Q: What does r²SCAN give for YCeLi₂Se₄ (P2/m)?
A: The field gradient Vzz (Y) is 0.93 ×10²¹ V/m² and the field gradient's asymmetry (Y) is 0.43.

Task: estimate the r²SCAN result for Ag₂PtLa (Cmcm).
Answer: field gradient Vzz (La) 7.87 ×10²¹ V/m², quadrupole coupling size (La) 39.2 MHz, highest NQR line (La) 8.31 MHz, field gradient Vzz (Ag) -1.74 ×10²¹ V/m² and field gradient's asymmetry (Ag) 0.80

Q: What does r²SCAN give for Zn₂Pd₆B (Fm-3m)?
A: The field gradient Vzz (Pd) is -2.36 ×10²¹ V/m², the field gradient's asymmetry (Pd) is 0.00, the quadrupole coupling size (Pd) is 37.7 MHz, the highest NQR line (Pd) is 11.3 MHz, the field gradient Vzz (Zn) is 0.00 ×10²¹ V/m² and the field gradient Vzz (B) is 0.00 ×10²¹ V/m².

Q: What does r²SCAN+rVV10 give for Ag₂CeRb₂Se₄ (C2/m)?
A: The field gradient Vzz (Rb) is -2.10 ×10²¹ V/m², the field gradient's asymmetry (Rb) is 0.04, the quadrupole coupling size (Rb) is 6.79 MHz, the highest NQR line (Rb) is 3.40 MHz, the field gradient Vzz (Ag) is -1.16 ×10²¹ V/m² and the field gradient's asymmetry (Ag) is 0.43.

Task: estimate the r²SCAN result for Sr2MnIr4Ge3 (P-4m2).
Answer: field gradient Vzz (Sr) 1.12 ×10²¹ V/m², field gradient's asymmetry (Sr) 0.64, quadrupole coupling size (Sr) 8.29 MHz, highest NQR line (Sr) 1.33 MHz, field gradient Vzz (Mn) 1.39 ×10²¹ V/m² and field gradient's asymmetry (Mn) 0.00

Task: estimate the r²SCAN+rVV10 result for Bi₂La₆Sb₃Se (C2/m).
Answer: field gradient Vzz (Bi) 2.02 ×10²¹ V/m², field gradient's asymmetry (Bi) 0.17, quadrupole coupling size (Bi) 20.7 MHz, highest NQR line (Bi) 3.43 MHz, field gradient Vzz (Se) 1.80 ×10²¹ V/m² and field gradient's asymmetry (Se) 0.88

Q: What does r²SCAN+rVV10 give for CdRb₄Br₆ (R-3c)?
A: The field gradient Vzz (Cd) is -0.089 ×10²¹ V/m², the field gradient's asymmetry (Cd) is 0.00, the field gradient Vzz (Br) is 13.9 ×10²¹ V/m², the field gradient's asymmetry (Br) is 0.19, the quadrupole coupling size (Br) is 103 MHz and the highest NQR line (Br) is 52.0 MHz.

Task: estimate the r²SCAN+rVV10 result for NbRb₃Po₂Se₂ (Fmm2).
Answer: field gradient Vzz (Se) -2.39 ×10²¹ V/m² and field gradient's asymmetry (Se) 0.73

Q: What does r²SCAN give for Hf3CuGa3 (C2/m)?
A: The field gradient Vzz (Cu) is 2.41 ×10²¹ V/m², the field gradient's asymmetry (Cu) is 0.00, the quadrupole coupling size (Cu) is 12.8 MHz and the highest NQR line (Cu) is 6.40 MHz.

Task: estimate the r²SCAN result for FrSiP₂O₇F (P2₁).
Answer: field gradient Vzz (Fr) 7.12 ×10²¹ V/m², field gradient's asymmetry (Fr) 0.82, field gradient Vzz (Si) -1.07 ×10²¹ V/m², field gradient's asymmetry (Si) 0.22, field gradient Vzz (F) 12.4 ×10²¹ V/m² and field gradient's asymmetry (F) 0.05

Task: estimate the r²SCAN result for ScMnAl5 (P4/mmm).
Answer: field gradient Vzz (Sc) -1.82 ×10²¹ V/m², field gradient's asymmetry (Sc) 0.00, quadrupole coupling size (Sc) 9.66 MHz, highest NQR line (Sc) 2.07 MHz, field gradient Vzz (Mn) 1.05 ×10²¹ V/m² and field gradient's asymmetry (Mn) 0.00

Q: What does r²SCAN give for Bi₅MoZr₁₀ (I422)?
A: The field gradient Vzz (Mo) is 7.39 ×10²¹ V/m², the field gradient's asymmetry (Mo) is 0.00, the quadrupole coupling size (Mo) is 3.93 MHz and the highest NQR line (Mo) is 1.18 MHz.

Task: estimate the r²SCAN result for YLi₂PO (P4/mmm).
Answer: field gradient Vzz (P) 1.66 ×10²¹ V/m², field gradient's asymmetry (P) 0.00, field gradient Vzz (O) -1.49 ×10²¹ V/m², field gradient's asymmetry (O) 0.00, quadrupole coupling size (O) 0.921 MHz and highest NQR line (O) 0.276 MHz

Task: estimate the r²SCAN result for PtPd₂Nb₂ (Immm).
Answer: field gradient Vzz (Nb) 2.14 ×10²¹ V/m², field gradient's asymmetry (Nb) 0.54, quadrupole coupling size (Nb) 16.6 MHz, highest NQR line (Nb) 2.70 MHz, field gradient Vzz (Pd) -3.82 ×10²¹ V/m² and field gradient's asymmetry (Pd) 0.44

Q: What does r²SCAN give for RuSc₂Ge (P4/mmm)?
A: The field gradient Vzz (Sc) is -3.19 ×10²¹ V/m², the field gradient's asymmetry (Sc) is 0.57, the quadrupole coupling size (Sc) is 16.9 MHz, the highest NQR line (Sc) is 3.51 MHz, the field gradient Vzz (Ru) is -1.23 ×10²¹ V/m² and the field gradient's asymmetry (Ru) is 0.00.

Task: estimate the r²SCAN+rVV10 result for BiEuSb (Cmcm).
Answer: field gradient Vzz (Eu) 2.03 ×10²¹ V/m², field gradient's asymmetry (Eu) 0.78, quadrupole coupling size (Eu) 44.4 MHz, highest NQR line (Eu) 12.2 MHz, field gradient Vzz (Bi) -68.5 ×10²¹ V/m² and field gradient's asymmetry (Bi) 0.04

Task: estimate the r²SCAN+U result for GaPtCuO₄ (Imma).
Answer: field gradient Vzz (Cu) -0.99 ×10²¹ V/m², field gradient's asymmetry (Cu) 0.41, quadrupole coupling size (Cu) 5.26 MHz, highest NQR line (Cu) 2.70 MHz, field gradient Vzz (Ga) -3.78 ×10²¹ V/m² and field gradient's asymmetry (Ga) 0.92

Q: What does r²SCAN give for Nb₄NiS₈ (P6₃/mmc)?
A: The field gradient Vzz (Ni) is -0.40 ×10²¹ V/m², the field gradient's asymmetry (Ni) is 0.00, the quadrupole coupling size (Ni) is 1.56 MHz and the highest NQR line (Ni) is 0.781 MHz.

Task: estimate the r²SCAN result for Pd₈Si₂As (C2/m).
Answer: field gradient Vzz (Si) 0.89 ×10²¹ V/m², field gradient's asymmetry (Si) 0.95, field gradient Vzz (As) 4.66 ×10²¹ V/m², field gradient's asymmetry (As) 0.28, quadrupole coupling size (As) 35.0 MHz and highest NQR line (As) 17.7 MHz

Q: What does r²SCAN give for YLa₇ (P-6m2)?
A: The field gradient Vzz (Y) is 0.75 ×10²¹ V/m² and the field gradient's asymmetry (Y) is 0.00.

Task: estimate the r²SCAN result for CuNiSi (P2₁/m).
Answer: field gradient Vzz (Ni) 1.58 ×10²¹ V/m², field gradient's asymmetry (Ni) 0.90, quadrupole coupling size (Ni) 6.17 MHz, highest NQR line (Ni) 3.47 MHz, field gradient Vzz (Cu) -2.77 ×10²¹ V/m² and field gradient's asymmetry (Cu) 0.04

Q: What does r²SCAN give for Zr6AlP2 (P-62m)?
A: The field gradient Vzz (Al) is -1.40 ×10²¹ V/m², the field gradient's asymmetry (Al) is 0.00, the quadrupole coupling size (Al) is 4.98 MHz, the highest NQR line (Al) is 1.49 MHz, the field gradient Vzz (P) is 1.51 ×10²¹ V/m² and the field gradient's asymmetry (P) is 0.00.

Task: estimate the r²SCAN result for C15 Mn₂Tb.
Answer: field gradient Vzz (Mn) -2.05 ×10²¹ V/m², field gradient's asymmetry (Mn) 0.92, quadrupole coupling size (Mn) 16.4 MHz and highest NQR line (Mn) 4.39 MHz

Task: estimate the r²SCAN+U result for Ca2YWO6 (C2/m).
Answer: field gradient Vzz (Ca) -1.86 ×10²¹ V/m², field gradient's asymmetry (Ca) 0.59, quadrupole coupling size (Ca) 1.83 MHz, highest NQR line (Ca) 0.378 MHz, field gradient Vzz (Y) 7.14 ×10²¹ V/m² and field gradient's asymmetry (Y) 0.67

Task: estimate the r²SCAN+rVV10 result for PaCsH₂Cl₈ (P-1).
Answer: field gradient Vzz (Cs) -2.10 ×10²¹ V/m², field gradient's asymmetry (Cs) 0.39, quadrupole coupling size (Cs) 0.174 MHz, highest NQR line (Cs) 0.037 MHz, field gradient Vzz (Pa) -5.32 ×10²¹ V/m² and field gradient's asymmetry (Pa) 0.68

Q: What does r²SCAN give for AlPd₃Y₂Si₄ (P-4m2)?
A: The field gradient Vzz (Y) is 5.26 ×10²¹ V/m², the field gradient's asymmetry (Y) is 0.07, the field gradient Vzz (Al) is -1.11 ×10²¹ V/m², the field gradient's asymmetry (Al) is 0.00, the quadrupole coupling size (Al) is 3.95 MHz and the highest NQR line (Al) is 1.18 MHz.

Task: estimate the r²SCAN+rVV10 result for SrGe2S5 (Fd-3m).
Answer: field gradient Vzz (Sr) -7.64 ×10²¹ V/m², field gradient's asymmetry (Sr) 0.00, quadrupole coupling size (Sr) 56.4 MHz, highest NQR line (Sr) 9.39 MHz, field gradient Vzz (Ge) -5.29 ×10²¹ V/m² and field gradient's asymmetry (Ge) 0.00

Task: estimate the r²SCAN result for PtRh₄Co (P4/mmm).
Answer: field gradient Vzz (Co) 2.50 ×10²¹ V/m², field gradient's asymmetry (Co) 0.00, quadrupole coupling size (Co) 25.4 MHz and highest NQR line (Co) 5.45 MHz

Q: What does r²SCAN give for Li4Be3(AsO4)3Cl (P-43n)?
A: The field gradient Vzz (Li) is 0.00 ×10²¹ V/m², the field gradient Vzz (Be) is -0.02 ×10²¹ V/m², the field gradient's asymmetry (Be) is 0.00, the quadrupole coupling size (Be) is 0.026 MHz, the highest NQR line (Be) is 0.013 MHz and the field gradient Vzz (As) is -0.60 ×10²¹ V/m².

Q: What does r²SCAN give for Mg₂YCa (P4/mmm)?
A: The field gradient Vzz (Ca) is 1.52 ×10²¹ V/m², the field gradient's asymmetry (Ca) is 0.00, the quadrupole coupling size (Ca) is 1.50 MHz, the highest NQR line (Ca) is 0.322 MHz, the field gradient Vzz (Y) is -3.70 ×10²¹ V/m² and the field gradient's asymmetry (Y) is 0.00.

Q: What does r²SCAN give for Sc2W4Ga3C3 (C2/c)?
A: The field gradient Vzz (Sc) is -1.06 ×10²¹ V/m², the field gradient's asymmetry (Sc) is 0.63, the quadrupole coupling size (Sc) is 5.63 MHz and the highest NQR line (Sc) is 1.16 MHz.

Q: What does r²SCAN give for OsCa₂O₆ (P4₂/mnm)?
A: The field gradient Vzz (Ca) is -1.77 ×10²¹ V/m², the field gradient's asymmetry (Ca) is 0.61, the quadrupole coupling size (Ca) is 1.74 MHz and the highest NQR line (Ca) is 0.359 MHz.